DFT results

orthorhombic strontium zinc oxide (SrZn<sub>2</sub>O<sub>3</sub>) in No. 71 by r2SCAN => electron Frohlich coupling 1.68, electron polaron binding 97 meV, electron polaron mass 0.42 m_e, hole Frohlich coupling 3.92, hole polaron binding 232 meV, mean longitudinal polar phonon 56 meV
Zn4SeS3 in R3m by r2SCAN => electron Frohlich coupling 0.497, electron polaron binding 20 meV, electron polaron mass 0.20 m_e, mean longitudinal polar phonon 39 meV
monoclinic silver phosphide (AgP<sub>2</sub>) in No. 14 by r2SCAN => electron Frohlich coupling 0.101, electron polaron binding 1.7 meV, electron polaron mass 0.41 m_e, hole Frohlich coupling 0.099, hole polaron binding 1.7 meV, hole polaron mass 0.34 m_e
orthorhombic Mo<sub>3</sub>Lu<sub>2</sub>O<sub>12</sub> by r2SCAN => electron Frohlich coupling 5.04, electron polaron binding 276 meV, mean longitudinal polar phonon 51 meV
monoclinic Ga<sub>2</sub>Ge<sub>2</sub>O<sub>7</sub> in No. 14 by r2SCAN => electron Frohlich coupling 2.01, electron polaron binding 110 meV, electron polaron mass 0.46 m_e, mean longitudinal polar phonon 53 meV
Cu2MgGeTe4 in I-42m by r2SCAN+rVV10 and r2SCAN => electron Frohlich coupling 0.105, electron polaron binding 3.0 meV, electron polaron mass 0.30 m_e, hole Frohlich coupling 0.134, hole polaron binding 3.8 meV, mean longitudinal polar phonon 29 meV
orthorhombic strontium zinc titanium oxide (SrZn<sub>2</sub>Ti<sub>2</sub>O<sub>7</sub>) in No. 44 by r2SCAN => electron Frohlich coupling 5.58, mean longitudinal polar phonon 75 meV
rhombohedral bismuth scandium oxide (BiScO<sub>3</sub>) in No. 160 by r2SCAN => electron Frohlich coupling 1.47, electron polaron binding 101 meV, electron polaron mass 0.67 m_e, hole Frohlich coupling 2.71, hole polaron binding 189 meV, hole polaron mass 3.0 m_e
rhombohedral potassium manganese chromium oxide (K<sub>3</sub>MnCrO<sub>8</sub>) in No. 160 by r2SCAN => electron Frohlich coupling 20.5, hole Frohlich coupling 8.37, mean longitudinal polar phonon 26 meV
hexagonal Ba<sub>3</sub>RhC<sub>3</sub>N<sub>3</sub> in No. 176 by r2SCAN => electron Frohlich coupling 1.75, electron polaron binding 56 meV, electron polaron mass 1.0 m_e, hole Frohlich coupling 2.61, hole polaron binding 86 meV, hole polaron mass 3.0 m_e
tetragonal Al<sub>2</sub>MgGeN<sub>4</sub> in No. 121 by r2SCAN => electron Frohlich coupling 0.688, electron polaron binding 72 meV, electron polaron mass 0.38 m_e, hole Frohlich coupling 1.94, hole polaron binding 206 meV
BaGaAsO in P63mc by r2SCAN => electron Frohlich coupling 0.518, electron polaron binding 18 meV, hole Frohlich coupling 0.915, hole polaron binding 33 meV
spinel Sn3N4 in Fd-3m by r2SCAN => electron Frohlich coupling 0.333, electron polaron binding 27 meV, electron polaron mass 0.13 m_e, mean longitudinal polar phonon 80 meV
trigonal strontium calcium nitride (SrCa<sub>2</sub>N<sub>2</sub>) in No. 164 by r2SCAN => electron Frohlich coupling 1.32, electron polaron binding 63 meV, electron polaron mass 0.36 m_e, hole Frohlich coupling 3.23, hole polaron binding 159 meV, hole polaron mass 3.6 m_e
rhombohedral SrS<sub>2</sub>O<sub>6</sub> in No. 146 by r2SCAN+rVV10 and r2SCAN => electron Frohlich coupling 3.61, electron polaron binding 173 meV, hole Frohlich coupling 6.96, mean longitudinal polar phonon 46 meV
orthorhombic strontium indium phosphide (Sr<sub>5</sub>In<sub>2</sub>P<sub>6</sub>) in No. 55 by r2SCAN+rVV10 and r2SCAN => electron Frohlich coupling 0.758, electron polaron binding 24 meV, electron polaron mass 0.43 m_e, hole Frohlich coupling 1.15, hole polaron binding 36 meV, hole polaron mass 0.91 m_e